Formula	Space group	Case	Functional	Result
KNa2O9P3	No. 2	300 K	r²SCAN	cubic forces at classical thermal displacements percent of harmonic 14; four phonon percent of heat carrying phonons scattering 16; tunnelling percent of conductivity 27
Al2InN3	No. 119	+0.5% isotropic strain within the (001) plane	GGA-PBEsol	lowest optical phonon at the zone centre (negative if imaginary) 157.2 cm⁻¹; mean electronic relative permittivity 5.675; long-wavelength refractive index (mean over directions) 2.382
HfKN3ORbTa	No. 61	-	HSE	theoretical least direct gap 3.49 eV
HgCd2O3	R-3m	-	r²SCAN	energy above hull 7 meV/atom; cohesive energy 2.84 eV/atom; density 8.68 g/cm³; formation energy with spin-orbit coupling -0.987 eV/atom